Computed values

When Zr6O11 [Pmm2] is calculated with r2SCAN, the calculated non-polar reference's band gap is 0.74 eV.
We ran r2SCAN on MoMg3N4 [Pmn2_1] and found that its calculated non-polar reference's band gap is 0.84 eV.
We ran r2SCAN on betaII-lithium zinc silicate and found that its calculated non-polar reference's band gap is 3.40 eV.
When Ca2Fe2O5 (dicalcium ferrite) [Ima2] is calculated with r2SCAN+U, the calculated non-polar reference's band gap is 0.97 eV.